First-principles data

crystal; symmetry; system; method; remark; result; observed
Ag3Rb3P2; R-3m, no. 166; temperature: 300 K; r²SCAN+rVV10; -; "phonon frequency below which 50% of the heat is carried 31 1/cm; phonon frequency below which 90% of the heat is carried 83 1/cm"; -
m-HfO2; -; magnesium interstitial; HSE06; further charges may be stable; "ZPL (h⁺ capture at q = +1) 5.12 eV; relaxation energy for hole capture in charge state +1 0.93 eV; PL peak position for radiative hole capture by the +1 charge state 4.18 eV; full width at half maximum of the emission band at 300 K for hole capture at charge +1 0.63 eV"; -
Au2PtPd6; C2/m, no. 12; -; r2SCAN; -; enthalpy of formation -0.04 eV per atom; -
TaBS; R-3m, no. 166; -; r²SCAN+rVV10; -; "magnitude of e²qQ/h at the B site 0.372 MHz; highest nuclear quadrupole resonance frequency of boron 0.186 MHz; EFG Vzz (S) -2.62 ×10²¹ V/m²; EFG asymmetry (S) 0.00; magnitude of e²qQ/h at the S site 4.40 MHz; highest nuclear quadrupole resonance frequency of sulfur 2.20 MHz"; -
tetragonal CaMoO4 (001) deposited on monoclinic BiVO4 (010); -; -; r²SCAN+rVV10 with HSE06 band edges; -; "valence-band edge of CaMoO4 above that of BiVO4 -1.21 eV; conduction-band edge of CaMoO4 above that of BiVO4 0.475 eV"; -
RuYb; Pm-3m, no. 221; -; r2SCAN; -; total DOS at the Fermi energy calculated with SOC 1.64 per eV per atom; -
Ti3Te2Se2; C2/m, no. 12; configurationally random alloy; r²SCAN+rVV10; -; "E_mix 25.2 meV/atom; regular-solution interaction parameter 0.176 eV per shared site; net spin magnetic moment per atom 0.11 μ_B/atom; ρ 5.93 g/cm³; departure of the cell volume from Vegard's law (positive if larger) 0.6 %"; -
HfZnN2; R-3m, no. 166; -; r2SCAN; -; "energy above the ground-state hull 99 meV/atom; cohesive energy of the solid 5.43 eV per atom; ρ 8.19 g/cm³; SOC-corrected formation energy -1.073 eV per atom"; -
CoNiTe4; P2/m, no. 10; -; r²SCAN+rVV10; -; "hyperbolic bandwidth 0.00 eV; average interband dielectric loss factor ε″ over the 800–2500 nm band 31"; -
ZrCaTeO6; P-31c, no. 163; conduction electrons; r²SCAN with spin–orbit coupling; -; "(S²σ/τ)_max at T = 300 K 9.7 ×10¹⁰ W/(m K² s); (S²σ/τ)_max at T = 600 K 19 ×10¹⁰ W/(m K² s); (S²σ/τ)_max at T = 900 K 24 ×10¹⁰ W/(m K² s)"; -
Y3MgN; Pm-3m, no. 221; -; PBEsol; -; bulk elastic modulus 77 GPa; -
zinc-blende ZnSe; F-43m; -; vdW-DF2; -; lattice parameter along the a axis 5.895 Å; a = 5.667 Å (zinc blende, 300 K)
Ba3B6O11F2; P21, no. 4; -; r2SCAN; -; "position of the strongest Raman peak 297 1/cm; area % of the strongest Raman peak 7; Raman efficiency of the strongest peak 4.0 ×10⁻⁹ per cm per sr; differential Raman cross section per unit volume summed over all lines 59 ×10⁻⁹ per cm per sr; orientationally averaged clamped-ion permittivity 2.75"; -
SiGe3C; Imm2, no. 44; -; r2SCAN; -; calculated bandgap 0.00 eV; -
Ga2Pd; Fm-3m, no. 225; -; the relaxation of a second structure type (r²SCAN); -; DFT band gap in the rutile structure 0.00 eV; -
Ta2Ti2ZnCu2O12; P222, no. 16; -; Meep, on r²SCAN+U with the gap of HSE06; -; "extinction ratio of the wire-grid polariser at a wavelength of 193 nm 48.1 dB; wire-grid polarizer transmittance at 193 nm 28 %"; -